When In5Ga2P7 (R3m) is calculated with PBE0, the conventional cell volume (hexagonal axes) is 1012 Å³ and the number of formula units Z is 3.
When Bi2SnTe4 (R-3m) is calculated with r2SCAN+rVV10, the conventional cell volume (hexagonal axes) is 715.9 Å³ and the number of formula units Z is 3.
When NbSbO5 (Cc) is calculated with r2SCAN meta-GGA, the conventional cell volume is 330.1 Å³ and the number of formula units Z is 4.
When MnPt (Pmma) is calculated with r2SCAN meta-GGA, the conventional cell volume is 59.28 Å³ and the number of atoms in the cell is 4.
When Cs2SiF2Br2Cl2 (Fmmm) is calculated with PET-MAD-S 1.6 (machine-learned potential), the conventional cell volume (36 atoms) is 1081 Å³.
We ran WC on Sr2CaInO (P4/mmm) and found that its conventional cell volume (5 atoms) is 128.2 Å³.
When BaGdCuSe3 (Cmcm) is calculated with DFT (PBE), the conventional cell volume is 638.9 Å³ and the number of formula units Z is 4.
When KAl2F7 (Cmmm) is calculated with DFT (PBEsol), the conventional cell volume is 224.1 Å³ and the number of formula units Z is 2.
When TaW (P4/nmm) is calculated with DFT (PBEsol), the conventional cell volume (4 atoms) is 66.24 Å³.
We ran DFT (PBEsol) on PdCuP2 (P-3m1) and found that its conventional cell volume (4 atoms) is 58.12 Å³.
When Na2CrF4 (P2_1/c) is calculated with r2SCAN+U, the conventional cell volume is 177.1 Å³ and the number of atoms in the cell is 14.
When PdNiZnAg (Cm) is calculated with SevenNet-l3i5 (machine-learned potential), the conventional cell volume (8 atoms) is 117.3 Å³.
When Y2Au6Si3 (P-62m) is calculated with r2SCAN meta-GGA, the conventional cell volume is 213.1 Å³ and the number of atoms in the cell is 11.
We ran SevenNet-0 (machine-learned potential) on Hf4CO (I4_1md) and found that its conventional cell volume is 381.3 Å³ and its number of atoms in the cell is 24.
We ran PET-OMat-S (machine-learned potential) on PtNiSi2 (Pmc21) and found that its conventional cell volume is 109.6 Å³ and its number of atoms in the cell is 8.
We ran HSE06 hybrid DFT on CdInPS (Pmn2_1) and found that its conventional cell volume is 204.9 Å³ and its number of formula units Z is 2.